First-principles data

- Al4 Ga3 Pt1 Sr2 [No. 115]: r²SCAN states at Fermi level with spin-orbit coupling 0.31 per eV per atom
- In2 Mg1 Pt8 [No. 71]: r²SCAN states at Fermi level with spin-orbit coupling 0.68 per eV per atom
- Bi1 Mg1 Zn1 [No. 12]: r2SCAN+rVV10 states at Fermi level with spin-orbit coupling 0.21 per eV per atom
- Ba2Ag4BiAs3 [P-4m2]: r2SCAN+rVV10 states at Fermi level with spin-orbit coupling 0.29 per eV per atom
- γ-brass Ir2Zn11: r²SCAN states at Fermi level with spin-orbit coupling 0.31 per eV per atom, cohesive energy with spin-orbit coupling 2.45 eV/atom
- Bi3 La1 Mn4 O12 [No. 6]: r²SCAN states at Fermi level with spin-orbit coupling 0.13 per eV per atom
- Pt2AgAu [C2/m]: r²SCAN states at Fermi level with spin-orbit coupling 0.44 per eV per atom
- C2 Re1 Y2 [No. 62]: r²SCAN states at Fermi level with spin-orbit coupling 0.39 per eV per atom
- Ir1 Mg4 Y9 [No. 194]: r²SCAN states at Fermi level with spin-orbit coupling 0.71 per eV per atom, cohesive energy with spin-orbit coupling 3.82 eV/atom
- Heusler Co2NbSn: r²SCAN states at Fermi level with spin-orbit coupling 0.35 per eV per atom
- Ni4 Pd3 Pt1 [No. 139]: r²SCAN states at Fermi level with spin-orbit coupling 1.25 per eV per atom
- Cs1 Pa1 Pt2 Sb2 [No. 164]: r2SCAN+rVV10 states at Fermi level with spin-orbit coupling 0.59 per eV per atom
- Al1 Mn2 Pt9 [No. 123]: r²SCAN states at Fermi level with spin-orbit coupling 0.71 per eV per atom, cohesive energy with spin-orbit coupling 5.25 eV/atom
- Sc5 Si2 Sn1 [No. 140]: r²SCAN states at Fermi level with spin-orbit coupling 0.94 per eV per atom
- PrIrGe2 [Immm]: r²SCAN states at Fermi level with spin-orbit coupling 0.36 per eV per atom
- Ba3 Ca1 Ir2 O9 [No. 164]: r²SCAN states at Fermi level with spin-orbit coupling 0.21 per eV per atom
- Ba2 Ge1 Pt1 [No. 38]: r²SCAN states at Fermi level with spin-orbit coupling 0.42 per eV per atom
- PtRh5Te12 [C2/m]: r2SCAN+rVV10 states at Fermi level with spin-orbit coupling 0.43 per eV per atom
- Cu2 Hg1 Se1 Si1 Te3 [No. 8]: r2SCAN+rVV10 states at Fermi level with spin-orbit coupling 0.002 per eV per atom
- In1 Sb1 Sc2 [No. 119]: r²SCAN states at Fermi level with spin-orbit coupling 0.46 per eV per atom
- Ca1 Ni4 Sn2 Y1 [No. 187]: r²SCAN states at Fermi level with spin-orbit coupling 0.62 per eV per atom
- Zr6AgTe2 [P-62m]: r²SCAN states at Fermi level with spin-orbit coupling 0.53 per eV per atom
- Al3 Ta1 Zr4 [No. 140]: r²SCAN states at Fermi level with spin-orbit coupling 0.60 per eV per atom, cohesive energy with spin-orbit coupling 5.49 eV/atom
- Sr2FeReO6 [C2/m]: r2SCAN+U states at Fermi level with spin-orbit coupling 0.21 per eV per atom